- Sr3Zn8Ga3 intermetallic [P-1], V_Sr^{0} (next to 4 Ga and 12 Zn), 28-atom supercell: HSE06 hybrid DFT density of states N(E) averaged over approximately EF ± 0.4 eV 0.309 states/eV per atom
- platinum cobalt nickel germanide (Pt2Co5NiGe4) [Fmm2]: HSE06 hybrid DFT (remark: doubtful: the cell isn't fully relaxed) density of states N(E) averaged over approximately EF ± 0.4 eV 0.292 states/eV per atom, electron spin polarization in an energy window around EF -2.06 %, maximum site-projected spin moment 1.949 μ_B, formation energy referenced to the P4mm phases of PtNi3Ge2 and PtCo3Ge2 -10.24 meV atom⁻¹
- Pd2In3 intermetallic [P-3m1]: mBEEF (remark: doubtful) density of states N(E) averaged over approximately EF ± 0.4 eV 0.298 states/eV per atom
- Zr2Ti3Si4 [P21/c]: revTPSS density of states N(E) averaged over approximately EF ± 0.4 eV 0.621 states/eV per atom